{"compound": "trigonal Cu₂Sb₂S₅", "space_group": "#164", "method": "PBE+D3(BJ)", "cell volume V (Z = 1) [Å³]": 168.7}
{"compound": "LaMgSi", "space_group": "I4/mmm", "method": "r2SCAN+rVV10", "unit cell volume (Z = 4) [Å³]": 296.0}
{"compound": "monoclinic strontium aluminate (SrAl₂O₄)", "space_group": "#5", "method": "LDA", "unit cell volume (28 atoms) [Å³]": 369.3}
{"compound": "triclinic FeReF₆", "space_group": "#2", "method": "r2SCAN+U", "cell volume [Å³]": 106.5, "number of atoms in the cell": 8, "volume per atom [Å³]": 13.31}
{"compound": "rhombohedral CdMgSSe", "space_group": "#160", "method": "MACE-MPA-0+D3(BJ) (machine-learned potential)", "cell volume V (hexagonal axes) [Å³]": 307.9, "number of formula units Z": 3}
{"compound": "tetragonal LiMg₃Co₄Mn₈S₁₆", "space_group": "#115", "method": "r2SCAN", "unit cell volume [Å³]": 660.2, "number of atoms in the cell": 32, "volume per atom [Å³]": 20.63}
{"compound": "orthorhombic CaNiIn₂", "space_group": "#63", "method": "PBEsol", "volume of the unit cell [Å³]": 331.5, "number of formula units Z": 4}
{"compound": "cubic Sr₆Sn₂NF", "space_group": "#225", "method": "r2SCAN+rVV10", "unit cell volume (Z = 4) [Å³]": 1119}
{"compound": "monoclinic PtNiAl₂", "space_group": "#4", "method": "PBEsol", "unit cell volume [Å³]": 106.5, "number of formula units Z": 2, "volume per atom [Å³]": 13.31}
{"compound": "SnCSi", "space_group": "Imm2", "method": "PBEsol", "unit cell volume (Z = 4) [Å³]": 203.5, "volume per atom [Å³]": 16.96}
{"compound": "orthorhombic LaPS", "space_group": "#62", "method": "r2SCAN", "unit-cell volume [Å³]": 275.4, "number of formula units Z": 4}
{"compound": "orthorhombic YRe₂SiC", "space_group": "#63", "method": "r2SCAN", "cell volume V (Z = 4) [Å³]": 310.0, "volume per atom [Å³]": 15.50}
{"compound": "trigonal KZnInCl₆", "space_group": "#149", "method": "r2SCAN", "unit cell volume [Å³]": 248.9, "number of atoms in the cell": 9, "volume per atom [Å³]": 27.65}
{"compound": "tetragonal Hg₂GeTe₄", "space_group": "#82", "method": "r2SCAN+rVV10", "volume of the conventional unit cell [Å³]": 457.4, "number of formula units Z": 2}
{"compound": "SrCa3Ag6Ge2", "space_group": "R3m", "method": "r2SCAN+SOC", "unit-cell volume (hexagonal axes, 36 atoms) [Å³]": 812.1}
{"compound": "monoclinic ZrV₃Co₄Ge₄", "space_group": "#6", "method": "HSE06", "conventional cell volume [Å³]": 156.9, "number of formula units Z": 1}
{"compound": "K2TlLi3I3Br3", "space_group": "Cm", "method": "PBEsol", "unit cell volume (24 atoms) [Å³]": 720.1, "volume per atom [Å³]": 30.00}
{"compound": "monoclinic TaNi₁₃Pd₂Al₄", "space_group": "#12", "method": "r2SCAN", "cell volume (Z = 2) [Å³]": 466.0}
{"compound": "monoclinic PNO", "space_group": "#9", "method": "vdW-DF3-opt2", "cell volume (12 atoms) [Å³]": 149.5, "volume per atom [Å³]": 12.46}
{"compound": "HfPtS4", "space_group": "P2/m", "method": "rVV10", "unit cell volume [Å³]": 126.5, "number of formula units Z": 1}
{"compound": "orthorhombic Y₃Ni₃Ir", "space_group": "#63", "method": "r2SCAN", "unit-cell volume (Z = 4) [Å³]": 521.4}
{"compound": "CoAl", "space_group": "P213", "method": "EAM (force field)", "unit-cell volume (8 atoms) [Å³]": 111.7}
{"compound": "orthorhombic molybdenum trisulphide (MoS₃)", "space_group": "#74", "method": "r2SCAN", "cell volume V (Z = 4) [Å³]": 308.4, "volume per atom [Å³]": 19.28}
{"compound": "monoclinic ordered InTe₀.₂₅S₀.₇₅", "space_group": "#6", "method": "PBEsol", "volume of the conventional unit cell (8 atoms) [Å³]": 201.9, "volume per atom [Å³]": 25.24}
{"compound": "tetragonal HfSiC₂", "space_group": "#115", "method": "PBE", "volume of the unit cell (4 atoms) [Å³]": 53.32}
{"compound": "tetragonal KBe₂F₅", "space_group": "#121", "method": "r2SCAN+rVV10", "cell volume (32 atoms) [Å³]": 499.8, "volume per atom [Å³]": 15.62}
{"compound": "tetragonal Co₂MnAl", "space_group": "#123", "method": "HSE12s", "remark": "doubtful", "unit cell volume (Z = 1) [Å³]": 57.56}
{"compound": "trigonal Ra₂SrI₆", "space_group": "#164", "method": "r2SCAN+rVV10", "unit cell volume (Z = 1) [Å³]": 424.5, "volume per atom [Å³]": 47.17}
{"compound": "cubic LaZn", "space_group": "#221", "method": "revPBE", "cell volume V [Å³]": 55.08, "number of atoms in the cell": 2}
{"compound": "Zn2SiO4", "space_group": "Fd-3m", "method": "PBEsol", "cell volume (56 atoms) [Å³]": 543.6}
{"compound": "PtMn", "space_group": "P4/mmm", "method": "PET-OMat-S (machine-learned potential)", "remark": "doubtful: it relaxed to a cell whose proportions differ from the given one's by over 8%", "conventional cell volume (2 atoms) [Å³]": 29.97}
{"compound": "cubic CoMo", "space_group": "#221", "method": "HSE12s", "remark": "not the ground state", "cell volume V [Å³]": 27.17, "number of formula units Z": 1}